First-principles data

When Ba3SrMg2Si4O14 (space group Cm) is calculated with r2SCAN+rVV10, the cell volume V (48 atoms) is 706.1 Å³.
We ran DFT (r2SCAN) on CsRb2CdF5 (space group Immm) and found that its unit cell volume is 377.1 Å³ and its number of atoms in the cell is 18.
When LuY2Fe6Co3 (space group R-3m) is calculated with DFT-PBEsol, the cell volume V (hexagonal axes) is 509.8 Å³ and the number of atoms in the cell is 36.
We ran DFT (r2SCAN) on Nb4Cr4Sn (space group Imm2) and found that its volume of the conventional unit cell is 277.5 Å³ and its number of formula units Z is 2.